orthorhombic Ga2MnSr2O6 [No. 64]
functional: PBE+U
cell volume V (Z = 4): 711.0 Å³

orthorhombic CdHg3SeTe3 [No. 25]
functional: DFT-PBEsol
cell volume V (8 atoms): 263.6 Å³
volume per atom: 32.95 Å³

orthorhombic Pt2B [No. 58]
functional: DFT-r2SCAN
cell volume V (Z = 2): 78.54 Å³

hexagonal Co6ZrGe6 [No. 191]
functional: DFT-PBE
cell volume V (Z = 1): 172.7 Å³
volume per atom: 13.29 Å³

monoclinic Al2Si2O7 [No. 14]
functional: SevenNet-l3i5 (machine-learned potential)
cell volume V: 236.3 Å³
number of atoms in the cell: 22

Ra4SrAu2O8 [I4/mmm]
functional: DFT-r2SCAN
cell volume V (30 atoms): 547.2 Å³

cubic rubidium nickel fluoride [No. 221]
functional: PET-OMat-S (machine-learned potential)
cell volume V (5 atoms): 70.55 Å³

Ca2DyO3 [P-3m1]
functional: MACE-MPA-0 (machine-learned potential)
cell volume V (Z = 1): 87.03 Å³
volume per atom: 14.51 Å³

orthorhombic Sn2ZrHfPb4O12 [No. 38]
functional: PET-OMAD-S (machine-learned potential)
cell volume V: 558.6 Å³
number of formula units Z: 2

monoclinic BaBiO3 [C2/m]
functional: DFT-PBE
cell volume V: 341.5 Å³
number of atoms in the cell: 20

trigonal Ga5InAs6 [No. 157]
functional: DFT-r2SCAN
cell volume V (Z = 1): 283.5 Å³

rhombohedral Ni2Co3Si10 [No. 166]
functional: GFN1-xTB (tight binding)
cell volume V (hexagonal axes, Z = 3): 634.9 Å³
volume per atom: 14.11 Å³

tetragonal TiSr2N2Br2 [No. 139]
functional: DFT-PBEsol
cell volume V: 273.1 Å³
number of formula units Z: 2
volume per atom: 19.51 Å³

rhombohedral RuK2SbO6 [No. 148]
functional: DFT-HSE06
cell volume V (hexagonal axes, Z = 6): 899.4 Å³
volume per atom: 14.99 Å³

orthorhombic IrTaSi [No. 62]
functional: MACE-MPA-0 (machine-learned potential)
cell volume V: 177.7 Å³
number of atoms in the cell: 12
volume per atom: 14.81 Å³

Ni3P [I-4]
functional: DFT-r2SCAN
cell volume V: 340.2 Å³
number of atoms in the cell: 32

orthorhombic Co2Zr3Ge3 [No. 63]
functional: DFT-r2SCAN
cell volume V: 525.4 Å³
number of formula units Z: 4

monoclinic CuCrBa4F12 [No. 12]
functional: SevenNet-l3i5 (machine-learned potential)
cell volume V (Z = 2): 602.1 Å³
volume per atom: 16.73 Å³

rhombohedral Nb2Sr3O8 [No. 166]
functional: MS2
cell volume V (hexagonal axes, 39 atoms): 608.9 Å³

rhombohedral GaCe [No. 166]
functional: PBEsol+D3(BJ)
cell volume V (hexagonal axes): 118.4 Å³
number of atoms in the cell: 6

tetragonal GaCuSiSe4 [No. 82]
functional: r2SCAN+rVV10
cell volume V: 319.1 Å³
number of formula units Z: 2
volume per atom: 22.79 Å³

Zr3O [P63/mmc]
functional: DFT-r2SCAN
cell volume V (8 atoms): 144.6 Å³

Pt3Al [Pmmn]
functional: DFT-PBEsol
cell volume V (8 atoms): 117.6 Å³

cubic Pb3Ca [No. 221]
functional: DFT-r2SCAN
cell volume V: 119.1 Å³
number of formula units Z: 1
volume per atom: 29.77 Å³

LiFe(TeO3)2 [P3]
functional: r2SCAN+U
cell volume V: 140.8 Å³
number of formula units Z: 1
volume per atom: 14.08 Å³

rhombohedral AlPtBa2 [No. 160]
functional: rev-vdW-DF2
cell volume V (hexagonal axes, 12 atoms): 451.0 Å³
volume per atom: 37.59 Å³

orthorhombic InCo3Y3 [No. 63]
functional: DFT-PBEsol
cell volume V: 536.1 Å³
number of atoms in the cell: 28

triclinic C32H26P2O4 [No. 2]
functional: HSE06+D3(BJ)
cell volume V: 611.0 Å³
number of formula units Z: 1

monoclinic Mo2WS2Se4 [No. 8]
functional: rVV10
cell volume V: 367.4 Å³
number of atoms in the cell: 18

rutile SnO2 [P42/mnm]
functional: DFT-r2SCAN
cell volume V (6 atoms): 72.87 Å³

RbNbO3 [Pm-3m]
functional: DFT-r2SCAN
cell volume V: 65.95 Å³
number of atoms in the cell: 5

tetragonal Ni2RuTi [No. 123]
functional: DFT-PBEsol
cell volume V: 48.51 Å³
number of atoms in the cell: 4